First-principles data

formula; space group; functional; result
Al2SiO5; C2/m, #12; r2SCAN; "unit cell volume 145.9 Å³; number of formula units Z 2; volume per atom 9.120 Å³"
In4P2AsSb; C2, #5; r2SCAN; "unit cell volume 915.6 Å³; number of atoms in the cell 32"